Calculated properties

rhombohedral InSe was studied in SevenNet-0+D3(BJ) (machine-learned potential), where its unit-cell volume (hexagonal axes) equals 357.2 Å³, its number of atoms in the cell equals 12 and its volume per atom equals 29.77 Å³.